DFT results

Crystal; Symmetry; System; Method; Result
C7H10N2O6; P2_1; -; r²SCAN+rVV10; "mh* along b 6.0 m_0; m*h,a 9.5 m_0"
Y2Te2S; C2/m; -; PET-MAD, harmonic, on a structure that the potential relaxed and DFT didn't; "wavenumber of the lowest-lying q = 0 optical phonon computed with an ML potential (negative for an unstable mode) 38 cm^-1; ML-potential frequency of the top Gamma-point phonon excluding the LO shift 310 cm^-1; phonon ω_min over cell-doubling q (ML potential, < 0 if imaginary) 25 cm^-1; most negative phonon frequency (MLIP, 0 if no imaginary modes) 0 cm^-1; highest phonon frequency from a machine-learned interatomic potential 323 cm^-1; average phonon frequency from a machine-learning interatomic potential 135 cm^-1"
Ga2P4Sr3; C2/c; -; HSE06; average distance from Sr to its 6 nearest neighbors 3.144 Å
LiO5PaV; C2/c; -; r²SCAN shifted to the HSE06 gap; "computed E_onset − Eg 0.00 eV; energy at which direct absorption first reaches 10 per micrometre 2.53 eV; optical absorption coefficient for vertical transitions at a wavelength of 589 nm 0.00 per μm; ideal PCE at 0.5 μm absorber thickness (direct transitions only) 17.6 %"
CoNi3Si4; Pm; neutral missing Si atom (VSi); r2SCAN; "formation energy of a vacancy of the most electronegative species 2.34 eV; total magnetic moment change ΔM upon vacancy formation 0.00 Bohr magnetons"
InMgPt2; Pmm2; -; r2SCAN; "unscreened Drude ħω_p 7.18 eV; minimum unscreened plasma energy over polarizations 5.98 eV; energy of the lowest plasmon mode 15.00 eV; plasmonic quality factor −ε1/ε2 at 633 nm 0.63; solar absorptance of an opaque sample 32 %; light transmittance τv of a 10 nm layer 35 %"
strontium hafnate (SrHfO3); Imma; in the SrPtO3 lattice; PET-OMat-S (machine-learned potential); wavenumber of the lowest-lying optical phonon at the Brillouin zone centre (negative if imaginary) 90.38 cm^-1
AgBa2In3Pd4; P-4m2; -; r2SCAN; density ρ 7.86 g/cm3